Calculated properties

With PBE+U+D3(BJ)-ATM, we obtain for ZrTiO4 (Pnc2) a unit-cell volume of 137.4 Å³, a number of atoms in the cell of 12 and a volume per atom of 11.45 Å³.

With r2SCAN, we obtain for ordered NbAs0.25P0.75 (Cm) a conventional cell volume (16 atoms) of 261.2 Å³.

With LDA, we obtain for Pb6OSe5 (C2/m) a unit cell volume of 615.7 Å³ and a number of formula units Z of 2.

With r2SCAN, we obtain for HoCo4Ni (P-6m2) a cell volume (Z = 1) of 81.12 Å³.

With PBE, we obtain for ThOSe (P4/nmm) a cell volume V (6 atoms) of 115.9 Å³.

With PET-MAD-S 1.6 (machine-learned potential), we obtain for Hf4CN2 (I-4m2) a unit cell volume of 189.1 Å³ and a number of formula units Z of 2.

Calculations on La2Cu2Al3Ga3 (C2) with SG4 yield a cell volume of 375.5 Å³, a number of formula units Z of 2 and a volume per atom of 18.77 Å³.

With r2SCAN, we obtain for CoAl2 (I4/mmm) a unit cell volume (6 atoms) of 75.18 Å³.

With PET-OMAD-S (machine-learned potential), we obtain for Ag2Au6GeSb (C2) a unit cell volume (20 atoms) of 354.6 Å³.

Calculations on InGaNAs (Pmn21) with PET-OMat-S (machine-learned potential) yield a conventional cell volume (Z = 2) of 155.5 Å³ and a volume per atom of 19.44 Å³.

With PET-OMAD-S (machine-learned potential), we obtain for PtPd8 (I4/mmm) a volume of the unit cell (Z = 2) of 262.2 Å³.

With MS1, we obtain for NaAlSnTe4 (I-4) a cell volume of 535.9 Å³, a number of atoms in the cell of 14 and a volume per atom of 38.28 Å³.

With r2SCAN, we obtain for Li2Mo3S4 (P1) a volume of the unit cell (Z = 2) of 296.6 Å³ and a volume per atom of 16.48 Å³.

Calculations on KLiCdO2 (C2/m) with HSE06 yield a unit cell volume of 307.5 Å³, a number of atoms in the cell of 20 and a volume per atom of 15.37 Å³.

Calculations on Ga5Al2As5Sb2 (R3m) with MACE-MPA-0 (machine-learned potential) yield a unit cell volume (hexagonal axes, Z = 3) of 1063 Å³.

Calculations on Ge2Sb2Se2S3 (Cm) with SevenNet-0 (machine-learned potential) yield a unit-cell volume of 479.0 Å³ and a number of atoms in the cell of 18.

Calculations on B1 YSe with PET-OMAD-S (machine-learned potential) yield a unit cell volume (8 atoms) of 184.2 Å³.

Calculations on V5Cu (Cmmm) with r2SCAN yield a conventional cell volume of 155.5 Å³ and a number of atoms in the cell of 12.

With rVV10, we obtain for Al5P2As2Bi (R3m) a cell volume (hexagonal axes, 30 atoms) of 732.8 Å³.

With PBE, we obtain for ordered Ga0.5In0.5N (P4/nmm) a unit cell volume of 92.46 Å³ and a number of atoms in the cell of 8.

Calculations on Al3Ga5P3As4Sb (Pm) with PET-OMat-S+D3(BJ) (machine-learned potential) yield a unit cell volume of 360.5 Å³ and a number of formula units Z of 1.

With PBE, we obtain for Zr3TiZnAl3 (Pm) a cell volume of 147.2 Å³, a number of atoms in the cell of 8 and a volume per atom of 18.40 Å³.

With r²SCAN+U+rVV10, we obtain for FeSb3O6 (P21/c) a volume of the conventional unit cell (40 atoms) of 585.6 Å³.

Calculations on Ce3SnO8 (Pm-3m) with MACE-MPA-0 (machine-learned potential) yield a unit-cell volume of 157.1 Å³ and a number of formula units Z of 1.

Calculations on Ni2MnSi (I4/mmm) with r2SCAN yield a cell volume V (8 atoms) of 91.04 Å³ and a volume per atom of 11.38 Å³.

Calculations on Ca2Zn5Al2 (P4/mmm) with PBEsol yield a unit cell volume of 172.8 Å³ and a number of formula units Z of 1.

Calculations on ordered Zn0.25Cd0.75O2 (R-3) with r²SCAN+rVV10 yield a cell volume (hexagonal axes) of 416.1 Å³, a number of atoms in the cell of 36 and a volume per atom of 11.56 Å³.

Calculations on MoW2O9 (Cmmm) with PBE yield a unit cell volume of 366.4 Å³, a number of atoms in the cell of 24 and a volume per atom of 15.27 Å³.

Calculations on Ag2GeTe2S (Cmc21) with HSE06+D3 yield a unit cell volume of 637.0 Å³, a number of formula units Z of 4 and a volume per atom of 26.54 Å³.

With r2SCAN, we obtain for weberite-type Sm3TaO7 (C2221) a unit-cell volume of 621.7 Å³, a number of atoms in the cell of 44 and a volume per atom of 14.13 Å³.

With r2SCAN, we obtain for Gd7Y3Pd6 (P-62m) a volume of the conventional unit cell of 395.0 Å³, a number of formula units Z of 1 and a volume per atom of 24.69 Å³.

Calculations on CdZn2Se3 (P63mc) with PBEsol yield a cell volume (Z = 2) of 290.3 Å³ and a volume per atom of 24.19 Å³.